orthorhombic AuTe2I (space group Pmma)
functional: r2SCAN+rVV10
plasmonic quality −ε1/ε2 at 633 nm: 0.03
sunlight absorbed by an opaque piece: 50 %
daylight through a 10 nm film: 33 %
width of hyperbolic range: 0.00 eV
mean interband ε2 from 800 to 2500 nm: 21

TlCaVF6 (space group Imma)
functional: r2SCAN+U shifted to the HSE06 gap
onset of direct absorption at 1 per μm: 5.82 eV
theoretical onset above band gap: 2.21 eV
onset of direct absorption at 10 per μm: 5.92 eV
direct absorption at 589 nm: 0.00 per μm
efficiency of an ideal solar cell 0.5 μm thick by direct absorption: 0.1 %

orthorhombic Ba4SeS3 (space group Cmmm), N at the Se position
functional: hybrid DFT (HSE06)
transition level above valence band (+1/0): 1.10 eV
transition level below conduction band (+1/0): 1.89 eV
transition level above valence band (0/-1): 1.98 eV
transition level below conduction band (0/-1): 1.01 eV

trigonal MgTiPd2Ga2 (space group P-3m1)
functional: DFT (r2SCAN)
field gradient Vzz (Ga): 12.1 ×10²¹ V/m²
field gradient's asymmetry (Ga): 0.00
quadrupole coupling size (Ga): 50.2 MHz
highest NQR line (Ga): 25.1 MHz